| Formula | Symmetry | System | Functional | Result | measured |
|---|---|---|---|---|---|
| Co5AlCu | I4mm, no. 107 | - | PBEsol+DMFT | Sommerfeld coefficient γ 71.75 mJ/(mol K²) | - |
| Ca2Pt4Ga3Sb | P-4m2, no. 115 | - | r2SCAN | E_hull 57 meV atom⁻¹; crystal binding energy relative to isolated atoms 4.68 eV/atom; total DOS at the Fermi energy 0.48 per eV per atom; bare electronic specific heat coefficient γ 11.2 mJ/(mol K²); density ρ 10.06 g/cm3; formation energy with SOC -0.861 eV/atom | - |
| chalcopyrite CuGaSe2 | I-42d | at 1 GPa | PBEsol | lowest zone-center optical phonon frequency (negative if imaginary) 62.33 cm⁻¹; mean coefficient of linear thermal expansion at T = 300 K 6.909 ×10⁻⁶ K⁻¹; Grüneisen coefficient at a temperature of 300 K 0.843; molar heat capacity at constant pressure and 300 K 94.68 J/(mol K); entropy at 298.15 K 143.76 J/(mol K) | CuGaSe2 (chalcopyrite, I-42d) at ambient pressure: linear thermal expansion coefficient = 5 10⁻⁶/K (along c) |
| B20 MnSi | P213 | - | r2SCAN | E_hull 0.0 meV atom⁻¹; crystal binding energy relative to isolated atoms 4.28 eV/atom; total DOS at the Fermi energy 0.25 per eV per atom; bare electronic specific heat coefficient γ 1.16 mJ/(mol K²); density ρ 5.83 g/cm3 | Sommerfeld coefficient = 36.8 mJ/(mol K²) (B20, polycrystal, magnetically ordered state, zero field, relaxation calorimetry), density = 5.98 g/cm³ (cubic) |
| PaPdPN | P4/nmm, no. 129 | - | r2SCAN | E_hull 3 meV atom⁻¹; crystal binding energy relative to isolated atoms 6.03 eV/atom; total DOS at the Fermi energy 0.96 per eV per atom; bare electronic specific heat coefficient γ 9.04 mJ/(mol K²); density ρ 10.16 g/cm3; formation energy with SOC -1.386 eV/atom | - |
| Ca2PdGe3 | Fmmm | - | r2SCAN | E_hull 16 meV atom⁻¹; crystal binding energy relative to isolated atoms 4.05 eV/atom; total DOS at the Fermi energy 0.35 per eV per atom; bare electronic specific heat coefficient γ 5.04 mJ/(mol K²); density ρ 5.09 g/cm3 | - |
| V2Ru5As | Pbam, no. 55 | - | r2SCAN | E_hull 0.0 meV atom⁻¹; crystal binding energy relative to isolated atoms 5.76 eV/atom; total DOS at the Fermi energy 0.37 per eV per atom; bare electronic specific heat coefficient γ 6.96 mJ/(mol K²); density ρ 10.53 g/cm3 | - |
| TaFeCo | Imma, no. 74 | - | r2SCAN | E_hull 87 meV atom⁻¹; crystal binding energy relative to isolated atoms 5.87 eV/atom; total DOS at the Fermi energy 1.13 per eV per atom; bare electronic specific heat coefficient γ 8.01 mJ/(mol K²); density ρ 12.53 g/cm3; formation energy with SOC -0.099 eV/atom | - |